Sc3Ni8Al (R3m) | DFT (r2SCAN) | reflectance (λ = 450 nm): 55 % | reflectance (λ = 550 nm): 56 % | reflectance (λ = 633 nm): 63 % | reflectance (λ = 650 nm): 65 %
monoclinic Mg$_{2}$BaF$_{8}$ (No. 12) | DFT (r2SCAN) | hull distance: 68 meV/atom | cohesive energy of the solid: 4.32 eV/atom | ρ$_{calc}$: 4.19 g/cm^3
triclinic C$_{3}$H$_{19}$NNa$_{2}$O$_{12}$P$_{2}$ (No. 2) | r2SCAN+rVV10 | shear modulus of elasticity: 16.4 GPa | Young's modulus E: 42.7 GPa | Poisson's ratio (μ): 0.30 | ρ$_{calc}$: 1.92 g/cm^3 | hydrostatic bulk modulus: 36.2 GPa | Ranganathan–Ostoja-Starzewski anisotropy index: 0.51
triclinic C$_{8}$H$_{6}$N$_{2}$O$_{2}$Te$_{4}$ (No. 2) | r2SCAN+D3(BJ) | cell volume per atom: 14.6 Å³ per atom
monoclinic BaSi$_{7}$N$_{10}$ (No. 7) | DFT (r2SCAN) | number of electrons in occupied 5p states per Ba atom: 6.0 | mean energy of the filled barium 5p states measured from the valence band edge: -11.76 eV | number of electrons in occupied 3p states per Si atom: 1.1 | mean energy of the filled silicon 3p states measured from the valence band edge: -5.01 eV | number of electrons in occupied 2p states per N atom: 4.6 | mean energy of the filled nitrogen 2p states measured from the valence band edge: -3.54 eV
tetragonal AlRh$_{2}$B$_{2}$ (No. 139) | PBEsol+DMFT | maximum dynamically screened moment of a d shell in the paramagnetic state: 0.057 μ_B | maximum short-time (τ = 0) d-shell moment: 1.212 μ_B | m*/m$_{band}$: 1.069
rhombohedral AlGa$_{3}$Mg$_{2}$O$_{8}$ (No. 160), -1.5% biaxial strain parallel to (0001) | DFT (r2SCAN) | minimum optical phonon frequency ω$_{min}$ at the Γ point (imaginary modes negative): 126.2 1/cm | κ$_{l}$,avg (300 K): 21.26 W/(m K) | basal-plane (⊥ c) lattice thermal conductivity at T = 300 K: 21.40 W/(m K) | κ$_{L}$ along the c axis at 300 K: 21.00 W/(m K) | mean κ$_{lat}$ of the monoisotopic crystal at T = 300 K: 21.47 W/(m K)
tetragonal Tc$_{2}$Si (No. 139) | linear response in PBEsol | electron-phonon mass enhancement parameter λ: 0.43
tetragonal AuRh$_{2}$Cr (No. 123) | DFT (r2SCAN) | Néel transition temperature: 918 K | mean-field transition temperature T$_{MF}$: 1230 K | Weiss temperature: -891 K | magnon bandwidth: 352 meV | maximum spin wave speed c$_{max}$: 120 km s⁻¹
orthorhombic barium germanate | DFT (r2SCAN) | formation energy from the elements: -2.49 eV/atom
orthorhombic HgAg$_{2}$SI$_{2}$ (No. 36) | r2SCAN+rVV10 | shear modulus of elasticity: 5.5 GPa | Young's modulus E: 15.6 GPa | Poisson's ratio (μ): 0.41 | ρ$_{calc}$: 6.34 g/cm^3 | hydrostatic bulk modulus: 29.6 GPa | Ranganathan–Ostoja-Starzewski anisotropy index: 1.5; vs expt.: HgAg2SI2 (orthorhombic): density 6.35 g/cm³ (X-ray density)
cubic indium zinc sulfide (No. 227), conduction electrons | r2SCAN with spin–orbit coupling | Seebeck coefficient α for a doping density of 1e+18/cm³ at 900 K: -507 μV K⁻¹ | Seebeck coefficient α for a doping density of 1e+19/cm³ at 900 K: -324 μV K⁻¹ | Seebeck coefficient α for a doping density of 1e+20/cm³ at 900 K: -197 μV K⁻¹
gamma-brass Zn$_{8}$Cu$_{5}$ | DFT (PBEsol) | ρ$_{calc}$: 8.47 g/cm^3 | energy above the lowest-energy combination of other phases: -15 meV/atom | total density of states (TDOS) at E$_{F}$: 0.16 per eV per atom
triclinic Mg$_{2}$B$_{2}$O$_{5}$ (magnesium pyroborate) (No. 2), B-site Si (SiB), lattice site 2i, frac. coords [0.2, 0.68, 0.36] | r2SCAN with HSE06 band edges | zero-phonon line for hole capture in charge state -1: 4.01 eV | reorganisation energy λ for hole capture by a centre of charge -1: 2.12 eV | mean phonon energy ħω for hole capture at q = -1: 80 meV | S (Huang–Rhys, lower bound) for h⁺ capture at q = -1: 26.4 | classical barrier ΔE$_{b}$ for non-radiative hole capture in the -1 charge state: 0.42 eV | peak emission energy E$_{em}$ for hole capture at charge -1 (if radiative): 1.89 eV
cubic Na$_{6}$O$_{9}$S$_{2}$ (No. 225) | DFT (r2SCAN) | average second-order on-site IFC of Na atoms: 58 N/m | average second-order on-site IFC of S atoms: 1248 N/m | average second-order on-site IFC of O atoms: 330 N/m
tetragonal InZnScLu (No. 139), +1.5% biaxial strain parallel to (110) | PET-MAD-S 1.6 (machine-learned potential) | minimum optical phonon frequency ω$_{min}$ at the Γ point (imaginary modes negative): 66.87 1/cm
hexagonal Ag$_{2}$Ba (No. 191), spin-orbit: if heavy | phonons alone in r2SCAN, at 300 K | resistivity due to electron-phonon scattering at 300 K: 14.17 micro-ohm cm | conduction-electron mean free path at 300 K calculated with r2SCAN plus any correction for spin-orbit interaction: 16.7 nm
CaWO4 (I41/a), Li on Ca's site | r2SCAN with HSE06 band edges (remark: further charges may be stable) | free-to-bound emission linewidth at 300 K (electron capture in charge state 0): 0.64 eV
monoclinic PtLa$_{6}$Se$_{5}$ (No. 12) | r2SCAN+rVV10 | elastic constant C$_{46}$: 14.6 GPa
Ni5B2 (C2/c), u: 8.5, double counting: fixed, bands: r2scan, kelvin: 600 | r2SCAN+DMFT at 600 K with U = 8.5 eV and a fixed double counting | magnetic-ion PDOS normalized to the total DOS at the poorer DMFT gap edge (0 when the gap is absent or determined by a wide band): 0.00 %
SO3 (Ama2) | r2SCAN+rVV10 | Bader partial charge averaged over S sites: 3.87 e | Bader partial charge averaged over O sites: -1.29 e
C11H11NO3S2 (P-1) | r2SCAN+rVV10 | nitrogen electric field gradient (V$_{zz}$): -2.49 ×10²¹ V/m² | asymmetry parameter of the electric field gradient at N: 0.13 | N NQCC (absolute value): 1.23 MHz | highest-frequency N NQR line: 0.964 MHz
La5Cu2Ga3Al15 (I4mm) | DFT (r2SCAN) | average atomic basin volume of lanthanum from Bader analysis: 23.2 Å3 | average atomic basin volume of copper from Bader analysis: 25.3 Å3 | average atomic basin volume of gallium from Bader analysis: 28.2 Å3 | average atomic basin volume of aluminum from Bader analysis: 17.0 Å3
double perovskite ReBa$_{2}$LiO$_{6}$, valence-band holes | r2SCAN with spin–orbit coupling | Seebeck coefficient α for a doping density of 1e+18/cm³ at 300 K: 779 μV K⁻¹ | Seebeck coefficient α for a doping density of 1e+19/cm³ at 300 K: 580 μV K⁻¹ | Seebeck coefficient α for a doping density of 1e+20/cm³ at 300 K: 383 μV K⁻¹ | Seebeck coefficient α for a doping density of 1e+21/cm³ at 300 K: 192 μV K⁻¹